Computed values

r2SCAN with the gap of HSE06, with independent particles gives AgCuHgSiSe4 [I-4, tetragonal] a max. principal RI (λ = 1550 nm) of 3.06.
r2SCAN+rVV10 with the gap of HSE06, with independent particles predicts that Zn6Ga2Sb4Te5 [P21] (gap: HSE06, wavelength: 1550, height: 310) has a max. principal RI (λ = 1550 nm) of 3.23.